We ran r2SCAN+U+rVV10 on monoclinic MnCs2I4 [P21/m] and found that its bulk elastic modulus is 10 GPa.

We ran DFT-PBEsol on tetragonal Ga3Ru4Zr [P4/mmm] and found that its bulk elastic modulus is 219 GPa.

When tetragonal Pd9Fe2Nb [P4/mmm] is calculated with DFT (r2SCAN), the bulk elastic modulus is 192 GPa.

We ran DFT (r2SCAN) on orthorhombic GaSc4S2 [Cmcm] and found that its bulk elastic modulus is 91 GPa.

When hexagonal RuRe5B12 [P-62m] is calculated with DFT (r2SCAN), the bulk elastic modulus is 347 GPa.

We ran MACE-MPA-0 (machine-learned potential) on orthorhombic Al5Ni6Ge [Cmmm] and found that its bulk elastic modulus is 166 GPa.

As measured, BeAl2O4 (Pnma) has a bulk modulus of 242 GPa (olivine, single crystal, 300 K, isothermal, K' fixed at 4, natural sample, high-pressure X-ray diffraction). When chrysoberyl (beryllium aluminate) is calculated with rev-vdW-DF2, the bulk elastic modulus is 220 GPa.

When orthorhombic InCa2LiGe2 [Pnma] is calculated with DFT (r2SCAN), the bulk elastic modulus is 48 GPa.

We ran DFT (r2SCAN) on tetragonal Hg2SrF8 [I-4] and found that its bulk elastic modulus is 38 GPa.

When orthorhombic Al2CaTe4 [Cccm] is calculated with r2SCAN+rVV10, the bulk elastic modulus is 31 GPa.

We ran DFT (r2SCAN) on orthorhombic Mn3B4 [Immm] and found that its bulk elastic modulus is 243 GPa.

We ran DFT (r2SCAN) on cubic InNiCoMg [F-43m] and found that its bulk elastic modulus is 108 GPa.

When FeB2 [Pmmn] is calculated with DFT (r2SCAN), the bulk elastic modulus is 278 GPa.

We ran DFT (r2SCAN) on monoclinic Cu3KSe2 [C2/m] and found that its bulk elastic modulus is 43 GPa.

We ran DFT (r2SCAN) on tetragonal ZnAu2Ag [P4/mmm] and found that its bulk elastic modulus is 130 GPa.

We ran r2SCAN+rVV10 on calcium-ferrite-type CaGa2O4 and found that its bulk elastic modulus is 195 GPa.

We ran DFT (r2SCAN) on NaY(CO3)F2 [Pnma] and found that its bulk elastic modulus is 76 GPa.

When rhombohedral Hf3KN4 [R-3m] is calculated with DFT (r2SCAN), the bulk elastic modulus is 164 GPa.

We ran DFT (r2SCAN) on orthorhombic Al6Fe6Y [Immm] and found that its bulk elastic modulus is 119 GPa.

When Ti3Nb2CN4 [P-3m1] is calculated with DFT (r2SCAN), the bulk elastic modulus is 306 GPa.

When tetragonal InAuZr2 [P4/mmm] is calculated with DFT (r2SCAN), the bulk elastic modulus is 117 GPa.

We ran r2SCAN+rVV10 on monoclinic Tl4GeS4 [Cc] and found that its bulk elastic modulus is 23 GPa.

Experimentally, SrCrO3 (Pm-3m) has a bulk modulus of 178 GPa (perovskite, 298 K, high-pressure x-ray diffraction). When cubic perovskite SrCrO3 [Pm-3m] is calculated with DFT (r2SCAN), the bulk elastic modulus is 194 GPa.

When Suzuki phase MnNa6Cl8 is calculated with r2SCAN+U, the bulk elastic modulus is 24 GPa.